First-principles data

compound, space group, system, theory, mean lattice thermal conductivity at 300 K by the Boltzmann equation in a learned potential [W/(m K)], lattice thermal conductivity in its best direction at 300 K by the Boltzmann equation in a learned potential [W/(m K)], lattice thermal conductivity in its worst direction at 300 K by the Boltzmann equation in a learned potential [W/(m K)], ratio of the best direction's lattice thermal conductivity to the worst's at 300 K by the Boltzmann equation in a learned potential, mean lattice thermal conductivity with one isotope of each element at 300 K by the Boltzmann equation in a learned potential [W/(m K)], "mean width of the phonons, as a share of their frequency, at 300 K by the Boltzmann equation in a learned potential [%]"
K₂Zn₂O₃, P2₁/c, temperature: 300, "Boltzmann equation in PET-MAD, on a structure that the potential relaxed and DFT didn't", 3.49, 4.28, 2.93, 1.46, 3.51, 3.0
Na₂YbCdSb₂, Pmc2₁, temperature: 300, "Boltzmann equation in PET-OMat, on a structure that the potential relaxed and DFT didn't", 0.52, 0.65, 0.38, 1.70, 0.52, 6.1
BaPtCl6, R-3, temperature: 300, "Boltzmann equation in PET-MAD, on a structure that the potential relaxed and DFT didn't", 0.71, 1.16, 0.49, 2.36, 0.76, 4.4
KBC7, P-6m2, temperature: 300, Boltzmann equation in PET-MAD (on a structure that the potential relaxed and DFT didn't), 52.30, 77.30, 2.30, 34.28, 57.20, 2.1
MgZnNBr, Cmcm, temperature: 300, "Boltzmann equation in PET-MAD, on a structure that the potential relaxed and DFT didn't", 3.88, 5.44, 1.65, 3.29, 4.00, 3.2
La₂ThO₄Te, P4/nmm, temperature: 300, "Boltzmann equation in PET-MAD, on a structure that the potential relaxed and DFT didn't", 6.36, 8.24, 2.59, 3.18, 6.46, 1.9
RhIrS₃, P2/c, temperature: 300, "Boltzmann equation in PET-MAD, on a structure that the potential relaxed and DFT didn't", 21.88, 26.61, 16.11, 1.65, 22.09, 0.4
Cu₂Si₂Te₅, Imm2, "temperature: 300, grain: 50", Boltzmann equation in PET-MAD (on a structure that the potential relaxed and DFT didn't), 5.50, 8.10, 4.20, 1.93, 5.70, 1.1